Crystal; Space group; Case; Theory; Remark; Result; experiment
In1 Sn1(001); Pmmn; d_slab = 20.1 Å; DFT-r2SCAN; -; "average nearest-neighbor distance 3.151 angstrom; separation of the film's two opposite outermost atomic planes 18.26 angstrom; shortest interatomic contact 3.113 angstrom"; -
Ba1 Cr3 La3 O12 Ti1; P2/c; -; r2SCAN+U shifted to the HSE06 gap; -; "direct optical absorption onset E_onset at 1 μm⁻¹ 3.51 eV; calculated absorption edge offset above Eg 0.04 eV; direct optical absorption onset E_onset at 10 μm⁻¹ 4.06 eV; direct optical absorption coefficient α at λ = 589 nm 0.00 per μm; ideal solar cell efficiency for a 0.5 μm thick absorber with direct absorption only 1.2 %"; -
AuAg4; -; (001) film, about 10 Å thick ({100} on the underlying cubic axes), with Pd for the outermost Ag; HSE12+SOC; -; workfunction 5.04 eV; -
La3RuSn; Pm-3m; at 4 GPa; optPBE-vdW; -; average volume per atom 30.7 Å^3/atom; -
Be2 Pt1(110); I4/mmm; -; DFT-r2SCAN; -; workfunction 5.41 eV; -
zircon (ZrSiO4); -; vacancy-phosphorus pair (Va_Si–P_Si); DFT-r2SCAN; "P_Si–v_Si can rearrange into a lower defect; v_Si can rearrange into a lower defect"; binding energy Eb (energy released on pairing) for P_Si^{+1} + Va_Si^{-4} ⇌ (P_Si-Va_Si)^{-3} 1.06 eV; -
Ac1 Cr1 O4; I41/amd; -; r2SCAN+U; -; "ΔE_hull 34 meV/atom; density 5.90 g/cc; formation energy per atom including spin-orbit coupling -2.789 eV per atom"; -
Cu3TaS4(100) (P-43m) on CdO(100) (Fm-3m); -; -; r2SCAN+rVV10; -; shortest distance across the interface 1.87 angstrom; -
ordered GeTe0.8Se0.2; I4/mmm; -; DFT-HSE06; -; calculated band gap Eg 0.34 eV; -
Cu2 La2 Rh5 Sb1; P4/mbm; -; DFT-r2SCAN; -; "Re(ε) at 633 nm 2.5; imaginary part of the dielectric function at 633 nm 20"; -
PdGe on InGaAs2(001); -; -; r2SCAN with HSE06 band edges; "this method failed a lab check: a barrier's change between two contacts on one III–V crystal; this method failed a lab check: a barrier's change between two nitrides or other such compounds on Si or Ge"; "n-type Schottky barrier 0.08 eV; p-type Schottky barrier 0.43 eV"; -
Ac5 Am1; Cmmm; -; DFT-r2SCAN; -; average volume per atom 44.6 Å^3/atom; -
Ba2ZnGe2OS6; P-421m; -; DFT-r2SCAN; -; "ΔE_hull 0.0 meV/atom; cohesive energy 4.29 eV per atom; density 3.82 g/cc"; density 3.74 g/cm³ (tetragonal, experimental, direct measurement)
C15H15O2RuS; P-1; -; r2SCAN+rVV10; -; average volume per atom 9.8 Å^3/atom; -
F6 Fr2 Li1 Mo1; Fm-3m; -; r2SCAN+U shifted to the HSE06 gap; -; "long-wavelength limit of the optical refractive index n∞ 1.65; high-frequency dielectric constant 2.73; index of refraction at 589 nm 1.67; Abbe number Vd 63; direct optical absorption onset E_onset at 1 μm⁻¹ 7.43 eV; calculated absorption edge offset above Eg 2.92 eV"; -
alpha-cristobalite germanium dioxide; P41212; -; DFT-r2SCAN; -; "in-plane electron effective mass m*ab 0.45 m_e; effective electron mass in the c direction 0.47 m_e"; -
Ca3 O6 Ta1; C2/m; -; DFT-r2SCAN; "has imaginary modes; may be too low, without LO-TO splitting"; highest lattice vibrational frequency 760 cm⁻¹; -
PdSb2(100) (Pa-3) on GeF2(011) (P212121); -; -; r2SCAN+rVV10 with HSE06 band edges; this method failed a lab check: a barrier's change between two metals on one substrate; "n-type Schottky barrier 2.76 eV; p-type Schottky barrier 2.39 eV"; -
CuMg3AlTe5; P21; (100) surface; r2SCAN+rVV10; -; E_surf 0.42 J m-2; -
Mn1 Pt2 Zn8; Immm; -; DFT-r2SCAN; -; magnetic moment per atom 0.00 μ_B/atom; -
SrS(100) (Fm-3m) on AlAs(100) (F-43m); -; -; r2SCAN+rVV10; -; "work of separation 0.63 J m-2; shortest distance across the interface 2.33 angstrom; interfacial dipole -2.32 eV"; -
Pd1 S3 Si1; C2/m; -; rVV10; -; "hole effective mass mh* harmonically averaged over directions 1.298 m_e; GH 12.40 GPa; Hill-averaged Young's modulus 32.69 GPa; max. Γ phonon freq. (computed cell) 534.1 cm⁻¹; Poisson's ratio (Voigt–Reuss–Hill average) 0.318"; -
GaSb(110) (F-43m)/AgAlTe2(110) (I-42d) heterointerface; -; -; r2SCAN+rVV10 with HSE06 band edges; -; "VBO (GaSb relative to AgAlTe2) 0.866 eV; CBO (GaSb relative to AgAlTe2) -0.482 eV"; -
calcium titanium phosphate (CaTi4(PO4)6); R-3; (0001) slab, outermost layer Ti, subsurface 3 O, from the bulk band edges; DFT-r2SCAN; -; conduction band minimum below the vacuum level 5.58 eV; -